Calculations on Sr₃MgSn₂ intermetallic in P2₁/m with r²SCAN yield a mass per unit volume of 4.26 g cm⁻³, an E_compound − E_competing phases of 22 meV per atom, a cohesive energy of the solid of 2.96 eV/atom and a DOS at the Fermi level of 0.02 per eV per atom.
Calculations on rubidium tin triiodide in Pnma with GGA-PBE yield a mass per unit volume of 4.32 g cm⁻³, an E_compound − E_competing phases of -7 meV per atom and a cohesive energy of the solid of 2.51 eV/atom.
With r²SCAN, we obtain for cubic BaYFe₄O₇ a mass per unit volume of 5.16 g cm⁻³, an E_compound − E_competing phases of 120 meV per atom, a cohesive energy of the solid of 5.56 eV/atom and a DOS at the Fermi level of 0.24 per eV per atom.
With r²SCAN, we obtain for potassium hexachloromolybdate(IV) in I4/mmm a mass per unit volume of 2.66 g cm⁻³, an E_compound − E_competing phases of -35 meV per atom and a cohesive energy of the solid of 3.37 eV/atom.
Calculations on Ru₂TiSb (ruthenium titanium antimonide) in I4/mmm with r²SCAN yield a mass per unit volume of 10.05 g cm⁻³, a cohesive energy of the solid of 5.45 eV/atom and a DOS at the Fermi level of 0.40 per eV per atom.
Calculations on LiAgF3 in P-1 with r²SCAN yield a mass per unit volume of 4.37 g cm⁻³, an E_compound − E_competing phases of 51 meV per atom and a cohesive energy of the solid of 3.43 eV/atom.
Calculations on MgMoO₃(SeO₃) in P6₃ with r²SCAN+U yield a mass per unit volume of 3.80 g cm⁻³ and an E_compound − E_competing phases of 47 meV per atom.
Calculations on LaRh₂Ga₂ intermetallic in P4/nmm with r²SCAN yield a mass per unit volume of 8.54 g cm⁻³, a cohesive energy of the solid of 4.99 eV/atom and a DOS at the Fermi level of 0.46 per eV per atom.
Calculations on FeAs₂O₆ in P3̄1m with r²SCAN+U yield a mass per unit volume of 5.47 g cm⁻³ and an E_compound − E_competing phases of -24 meV per atom.
Calculations on Th₂RhAuSn₂ intermetallic in P6₃mc with r²SCAN yield a mass per unit volume of 10.75 g cm⁻³, a cohesive energy of the solid of 5.39 eV/atom and a DOS at the Fermi level of 0.01 per eV per atom.
Calculations on 2H-tungsten sulfide selenide with r²SCAN yield a mass per unit volume of 8.04 g cm⁻³, an E_compound − E_competing phases of 8 meV per atom and a cohesive energy of the solid of 5.23 eV/atom.
Calculations on Ti₅V₂Re intermetallic in I4/mmm with r²SCAN yield a mass per unit volume of 6.87 g cm⁻³, an E_compound − E_competing phases of 17 meV per atom, a cohesive energy of the solid of 5.17 eV/atom and a DOS at the Fermi level of 0.80 per eV per atom.
With r²SCAN+rVV10, we obtain for Na2LuBiS4 in P2/m a mass per unit volume of 5.17 g cm⁻³, an E_compound − E_competing phases of 6 meV per atom and a cohesive energy of the solid of 4.20 eV/atom.
Calculations on Rb₂NiP₂ (rubidium nickel phosphide) in Cmcm with r²SCAN+rVV10 yield a mass per unit volume of 3.88 g cm⁻³, a cohesive energy of the solid of 3.04 eV/atom and a DOS at the Fermi level of 0.77 per eV per atom.
Calculations on CaMgNiSn in F-43m with GGA-PBE yield a mass per unit volume of 5.07 g cm⁻³, an E_compound − E_competing phases of 272 meV per atom, a cohesive energy of the solid of 3.02 eV/atom and a DOS at the Fermi level of 0.32 per eV per atom.
With r²SCAN, we obtain for trisodium borate in P6̄2m a mass per unit volume of 2.73 g cm⁻³ and a cohesive energy of the solid of 4.66 eV/atom.
With r²SCAN, we obtain for NaLiMoO₄ (sodium lithium molybdenum oxide) in I2₁2₁2₁ (ISPIN = 1) a mass per unit volume of 3.47 g cm⁻³ and a cohesive energy of the solid of 5.07 eV/atom.
With r²SCAN, we obtain for AcGaGe in I-4m2 a mass per unit volume of 7.97 g cm⁻³, an E_compound − E_competing phases of 19 meV per atom, a cohesive energy of the solid of 4.18 eV/atom and a DOS at the Fermi level of 0.32 per eV per atom.
Calculations on Ag2Cd3Cl8 in R-3m with r²SCAN+rVV10 yield a mass per unit volume of 4.24 g cm⁻³ and a cohesive energy of the solid of 2.70 eV/atom.
Calculations on indium(III) fluoride in R3̄c (ISPIN = 1) with r²SCAN+rVV10 yield a mass per unit volume of 5.11 g cm⁻³ and a cohesive energy of the solid of 4.16 eV/atom. Experiment gives InF3 (R-3c) a cohesive energy of 4.31 eV per atom (heats of formation). Experiment gives InF3 (hexagonal, R-3c) a density of 4.39 g/cm³ (298 K).
Calculations on RbIrS₂ (rubidium iridium sulfide) in R3̄m with GGA-PBE yield a mass per unit volume of 6.62 g cm⁻³, an E_compound − E_competing phases of -56 meV per atom and a cohesive energy of the solid of 4.23 eV/atom.
With GGA-PBEsol, we obtain for CoAsTe in P2₁/c a mass per unit volume of 8.09 g cm⁻³ and a DOS at the Fermi level of 0.23 per eV per atom.
With r²SCAN+rVV10, we obtain for AgZr2N2I2 in R-3m a mass per unit volume of 6.76 g cm⁻³, a cohesive energy of the solid of 5.10 eV/atom and a DOS at the Fermi level of 0.493 per eV per atom.
Calculations on potassium tetrafluorocuprate(II) in Cmce with r²SCAN yield a mass per unit volume of 3.35 g cm⁻³, an E_compound − E_competing phases of -6 meV per atom and a cohesive energy of the solid of 3.86 eV/atom. As measured, K2CuF4 (phase not stated) has a density of 3.29 g/cm³.